DFT results

HSE06 hybrid DFT predicts that Sn at the Si position in non-crystalline Hf<sub>2</sub>Si<sub>2</sub>N<sub>2</sub>O<sub>5</sub> (average over sites) (remark: this method failed its lab check in oxides; a learned potential made the glass) has an effective correlation energy U (charge -1) of -1.04 eV. r²SCAN+rVV10 with HSE06 band edges gives La on Ca's site in SrCa2Te3 (space group Immm) (in the growth that favours it most) (remark: further charges may be stable) a formation energy with Fermi level in mid gap of -0.49 eV. r²SCAN+rVV10 predicts that a (10-11) slab of SrCaAg<sub>2</sub>As<sub>2</sub> (space group P-3m1) has a surface energy of 0.90 J/m². r2SCAN meta-GGA gives YRuB<sub>4</sub> (space group Pbam) a plasma frequency of 2.77 eV, a rms Fermi velocity of 4.81 ×10⁵ m/s, a resistivity times mean free path of 32.7 ×10⁻¹⁶ Ω m², a lowest plasma frequency of 2.60 eV, a highest plasma frequency of 2.88 eV and a resistivity times mean free path along best axis of 29.2 ×10⁻¹⁶ Ω m². r2SCAN meta-GGA predicts that a dilute solid solution of tellurium in Ti<sub>8</sub>ON<sub>7</sub> (space group Fm-3m) (remark: it replaces O) has a heat of solution at saturation of 7.80 eV and a change of volume of 21.4 Å³ per solute atom. r2SCAN meta-GGA predicts that a strontium contact on boron phosphide (110) has an interface energy of -0.10 J/m². r2SCAN meta-GGA gives FeCoAlSi (space group F-43m) an interband ε2 (3 eV) of 11 and an interband ε2 (5 eV) of 6.6. r2SCAN meta-GGA gives a random mixed crystal of AgCuZnSnS<sub>4</sub> (space group I-42m) a mixing energy of 9.4 meV/atom, an interaction parameter of 0.150 eV per shared site, a density of 4.71 g/cm³ and a volume above Vegard's law of -0.2 %. optB88-vdW gives In4GaAs3Sb2 (space group R3m) (+1.5% biaxial strain in the (11-20) plane) an energy relative to the unstrained cell of 3.421 meV/atom and a mean in-plane stress, positive in tension of 1.126 GPa. r2SCAN meta-GGA gives EuMgGe (space group Pnma) a magnetisation of 1.12 T and a spin polarisation at Fermi level of 100 %. DD-r²SCANH predicts that Ba<sub>4</sub>PBiS (space group I4mm) (at p = 1 GPa) has a calculated band gap of 1.17 eV. r²SCAN, from the optical spectrum predicts that LiCd<sub>2</sub> (space group P6<sub>2</sub>22) has a plasma energy of the free electrons of 6.67 eV. GGA-PBEsol predicts that a (001) slab of SrAgBi (space group P4/nmm) (t<sub>film</sub> = 7.5 Å) has a surface energy of 0.34 J/m². r²SCAN+U predicts that SrCr<sub>2</sub>O<sub>4</sub> (space group P2<sub>1</sub>/m) has a magnetic moment of 0.00 μB per atom. r2SCAN meta-GGA predicts that Zn5In2S8 (space group I-4m2) has a powder d of 12.7 pm/V, a largest d with pump and harmonic polarised alike of 17.4 pm/V and a Miller ratio of 0.134 pm/V. r2SCAN meta-GGA gives Sr<sub>2</sub>Bi<sub>2</sub>O<sub>7</sub> (space group Imma) (for T = 300 K) a lattice thermal conductivity within one 100 nm grain (a) of 1.6 W/(m K), a lattice thermal conductivity within one 100 nm grain (b) of 1.8 W/(m K) and a lattice thermal conductivity within one 100 nm grain (c) of 1.2 W/(m K). PET-OMAD-S (machine-learned potential) predicts that AsBi3NbTa3 (space group Cm) has a formation energy of 0.16 eV per atom. r²SCAN + spin-orbit coupling predicts that LaNi<sub>3</sub> (space group R-3m) has a spin magnetisation of 0.06 T. r2SCAN meta-GGA predicts that Zr<sub>3</sub>O (space group R32) has a mean on site force constant (Zr) of 171 N/m and a mean on site force constant (O) of 161 N/m. r²SCAN+rVV10 gives GdSeAt (space group Pmmn) a Neel temperature of 2.9 K, a mean field temperature of 9.0 K, a Curie Weiss temperature of -18 K, a magnon bandwidth of 0.95 meV and a fastest magnon speed of 0.62 km/s. r2SCAN meta-GGA gives Ti<sub>2</sub>Ta<sub>4</sub>W (space group P-1) a unscreened plasma energy of free electrons of 4.55 eV, a least unscreened plasma energy over polarisations of 4.33 eV, a lowest plasmon of 21.21 eV, a plasmonic quality −ε1/ε2 at 633 nm of 0.26, a sunlight absorbed by an opaque piece of 35 % and a daylight through a 10 nm film of 30 %. r2SCAN meta-GGA gives Sn<sub>3</sub>W(PO<sub>4</sub>)<sub>6</sub> (space group R3) a largest Pockels coefficient of 1.88 pm/V, a largest n3r of 9.55 pm/V and a largest n3r over the permittivity along the field of 1.26 pm/V. r2SCAN meta-GGA gives Hf<sub>2</sub>Ir<sub>3</sub>Sn<sub>2</sub> (space group R3m) a net spin moment (with spin-orbit coupling) of 0.83 μB per formula unit. r2SCAN meta-GGA predicts that Nb2IrSi2 (space group C2/m) has a reflectance (450 nm) of 53 %, a reflectance (550 nm) of 54 %, a reflectance (633 nm) of 56 % and a reflectance (650 nm) of 55 %. r2SCAN meta-GGA predicts that BaCa<sub>2</sub>Zn<sub>2</sub>Ge<sub>2</sub> (space group R-3m) (remark: metallic, and in good metals electrons carry most of the heat) has a bulk over shear modulus of 1.60, a longitudinal sound speed of 3.96 km/s, a transverse sound speed of 2.31 km/s, a mean sound speed of 2.56 km/s, a Debye temperature of 261 K and a minimum lattice thermal conductivity of 0.56 W/(m K). HSE06 with r²SCAN's spin-orbit shift gives a bilayer with bismuth selenide on top of CdPSe<sub>3</sub> a calculated lower sheet's gap of 2.37 eV and a calculated upper sheet's gap of 0.915 eV. r²SCAN+rVV10 predicts that CsEu<sub>2</sub>I<sub>5</sub> (space group P2<sub>1</sub>/c) has an energy above hull of 0.0 meV/atom, a cohesive energy of 3.47 eV/atom, a density of 5.50 g/cm³ and a formation energy with spin-orbit coupling of -1.847 eV/atom. HSE06 + spin-orbit coupling gives hole-type charge carriers in SrCuSbOSe<sub>2</sub> (space group P2<sub>1</sub>/m) a highest power factor over relaxation time (300 K) of 14 ×10¹⁰ W/(m K² s), a highest power factor over relaxation time (600 K) of 28 ×10¹⁰ W/(m K² s) and a highest power factor over relaxation time (900 K) of 38 ×10¹⁰ W/(m K² s). r²SCAN+rVV10 gives Pb<sub>2</sub>EuS<sub>3</sub> (space group P-3m1) a magnetic moment of 1.17 μB per atom. r2SCAN meta-GGA predicts that Sc3Hf2TiN6 (space group C2/m) has an elastic constant (C11) of 486 GPa, an elastic constant (C12) of 118 GPa, an elastic constant (C13) of 119 GPa, an elastic constant (C22) of 495 GPa, an elastic constant (C23) of 126 GPa and an elastic constant (C33) of 486 GPa. GGA-PBEsol predicts that Ti<sub>4</sub>AuInC<sub>2</sub> (space group P-6m2) has a shear modulus (Hill average) of 78.70 GPa, a Young's modulus (Hill average) of 201.9 GPa, an elastic constant C11 of 276.3 GPa, an elastic constant C12 of 112.5 GPa, an elastic constant C13 of 82.38 GPa and an elastic constant C33 of 288.4 GPa. r2SCAN meta-GGA predicts that Bi<sub>6</sub>WO<sub>12</sub> (space group R-3) has a nearest neighbours (W–O) of 1.93 Å and a nearest neighbours (Bi–O) of 2.16 Å.